Computed values

With r2SCANh, we obtain for CdGaAlS4 (space group I-4) a conventional cell volume (14 atoms) of 318.5 Å³. With r2SCAN+rVV10, we obtain for C$_{9}$H$_{13}$Cl$_{2}$CoNS$_{2}$ (space group P-1) a conventional cell volume (56 atoms) of 603.1 Å³. Calculations on LuSF (space group P4/nmm) with DFT-r2SCAN yield a conventional cell volume (6 atoms) of 91.86 Å³ and a volume per atom of 15.31 Å³. Calculations on NiCu (space group Cmmm) with EAM (force field) yield a conventional cell volume of 46.21 Å³ and a number of formula units Z of 2. Calculations on Sb$_{4}$Te$_{2}$Se (space group R-3m) with r2SCAN+rVV10 yield a conventional cell volume (hexagonal axes, 42 atoms) of 1304 Å³. Calculations on NaUO$_{3}$F (space group R3m) with r2SCAN+rVV10 yield a conventional cell volume (hexagonal axes, Z = 3) of 237.2 Å³. With PET-OMAD-S (machine-learned potential), we obtain for Ti2PdZn (space group P4/mmm) (remark: doubtful: it relaxed to a cell whose proportions differ from the given one's by over 8%) a conventional cell volume of 60.31 Å³, a number of atoms in the cell of 4 and a volume per atom of 15.08 Å³. Calculations on Al2TeSe (space group P63mc) with DFT (LDA) yield a conventional cell volume of 214.3 Å³ and a number of formula units Z of 2. With DFT-HSE06, we obtain for Na$_{2}$Pd$_{3}$O$_{4}$ (space group Immm) a conventional cell volume (18 atoms) of 219.6 Å³. With HISS, we obtain for ZnSiO3 (space group P-1) a conventional cell volume (10 atoms) of 124.5 Å³. Calculations on RhPdZnGa (space group F-43m) with DFT-PBEsol yield a conventional cell volume (Z = 4) of 216.7 Å³ and a volume per atom of 13.54 Å³. With PET-OMat-S (machine-learned potential), we obtain for ZnGa2HfN4 (space group I-42m) a conventional cell volume (16 atoms) of 203.7 Å³. Calculations on ZnNi$_{4}$O$_{8}$ (space group R-3m) with r2SCAN+U yield a conventional cell volume (hexagonal axes) of 410.3 Å³, a number of atoms in the cell of 39 and a volume per atom of 10.52 Å³. Calculations on Hf3FeNi12 (space group P4/mmm) with DFT-r2SCAN yield a conventional cell volume (16 atoms) of 194.7 Å³. Calculations on MnTi5Nb18O36 (space group P3) with r2SCAN+U yield a conventional cell volume (Z = 1) of 790.8 Å³ and a volume per atom of 13.18 Å³. With DFT-PBEsol, we obtain for Co$_{2}$NbSn (space group I4/mmm) a conventional cell volume (Z = 2) of 112.8 Å³.